We ran PBE on TaWMo2P4 (Cm) and found that its volume of the conventional unit cell is 238.6 Å³ and its number of atoms in the cell is 16.
We ran optB86b-vdW on Ta$_2$NbN$_3$ (Amm2, no. 38) and found that its volume of the conventional unit cell (Z = 2) is 130.7 Å³.
When YTc$_4$Si (Cmcm, no. 63) is calculated with r2SCAN+rVV10, the volume of the conventional unit cell (24 atoms) is 401.3 Å³ and the volume per atom is 16.72 Å³.
We ran optB88-vdW on YHf$_3$N$_4$ (P6$_3$/mmc, no. 194) and found that its volume of the conventional unit cell is 198.4 Å³, its number of atoms in the cell is 16 and its volume per atom is 12.40 Å³.
When Cs$_2$NaGaH$_6$ (Fm$\bar{3}$m, no. 225) is calculated with LDA, the volume of the conventional unit cell (40 atoms) is 576.0 Å³ and the volume per atom is 14.40 Å³.
When NaHg$_2$GaO$_4$ (I$\bar{4}$2m, no. 121) is calculated with HSE06, the volume of the conventional unit cell is 246.8 Å³, the number of atoms in the cell is 16 and the volume per atom is 15.42 Å³.
We ran r2SCAN on Nb$_2$FePtSn$_2$ (I$\bar{4}$2d, no. 122) and found that its volume of the conventional unit cell (Z = 4) is 453.6 Å³ and its volume per atom is 18.90 Å³.
When Mn3Al4 (I4/mmm) is calculated with PET-OMat-S (machine-learned potential), the volume of the conventional unit cell is 179.0 Å³ and the number of formula units Z is 2.
When NHS$_2$F$_6$ (P1, no. 1) is calculated with r2SCAN+D4, the volume of the conventional unit cell is 140.2 Å³ and the number of formula units Z is 1.
We ran r2SCAN on stannite Cu2CdSnSe4 (I-42m) and found that its volume of the conventional unit cell is 392.8 Å³ and its number of atoms in the cell is 16.
When CdIn$_2$SnBi$_4$ (I$\bar{4}$2m, no. 121) is calculated with r2SCAN+rVV10, the volume of the conventional unit cell is 603.0 Å³ and the number of formula units Z is 2.
When Al4 S2 Se1 Te1 (P3m1) is calculated with PET-OMAD-S+D3(BJ) (machine-learned potential), the volume of the conventional unit cell is 185.2 Å³ and the number of atoms in the cell is 8.
When In$_5$AlP$_5$Sb (Pmm2, no. 25) is calculated with r2SCAN, the volume of the conventional unit cell is 313.4 Å³ and the number of atoms in the cell is 12.
When TiSn$_3$S$_4$Te$_3$Se (Cm, no. 8) is calculated with LDA, the volume of the conventional unit cell (24 atoms) is 622.2 Å³.
When Hf2Mo3Pt (R-3m) is calculated with r2SCAN, the volume of the conventional unit cell (hexagonal axes) is 317.0 Å³ and the number of formula units Z is 3.
When BN (F$\bar{4}$3m, no. 216) is calculated with LDA, the volume of the conventional unit cell is 46.00 Å³, the number of atoms in the cell is 8 and the volume per atom is 5.751 Å³.
When Hg$_3$STe$_2$ (P3m1, no. 156) is calculated with PET-OMat-S (machine-learned potential), the volume of the conventional unit cell (6 atoms) is 201.4 Å³ and the volume per atom is 33.57 Å³.
We ran PBEsol on InGaBAlP4 (Pm) and found that its volume of the conventional unit cell is 152.3 Å³, its number of atoms in the cell is 8 and its volume per atom is 19.03 Å³.
When Sr$_4$SiGeO$_8$ (F222, no. 22) is calculated with r2SCAN, the volume of the conventional unit cell is 876.9 Å³ and the number of formula units Z is 4.
When FeCo$_2$Ga$_3$ (P4/mmm, no. 123) is calculated with r2SCAN (remark: doubtful: it relaxed to a cell whose proportions differ from the given one's by over 8%), the volume of the conventional unit cell (Z = 1) is 72.05 Å³.
When CaAuSb (P6$_3$/mmc, no. 194) is calculated with r2SCAN, the volume of the conventional unit cell (Z = 2) is 153.8 Å³.
We ran MACE-MPA-0 (machine-learned potential) on NaPdAu$_3$C$_6$N$_6$ (P312, no. 149) (remark: doubtful: it relaxed to a cell whose proportions differ from the given one's by over 8%) and found that its volume of the conventional unit cell is 320.6 Å³, its number of formula units Z is 1 and its volume per atom is 18.86 Å³.
When Cu$_2$CdSiSSe$_3$ (Cm, no. 8) is calculated with PET-MAD-S 1.6+D3(BJ) (machine-learned potential), the volume of the conventional unit cell (16 atoms) is 338.1 Å³.
We ran SevenNet-l3i5 (machine-learned potential) on NbSF$_2$ (P4/mmm, no. 123) and found that its volume of the conventional unit cell is 81.55 Å³, its number of atoms in the cell is 4 and its volume per atom is 20.39 Å³.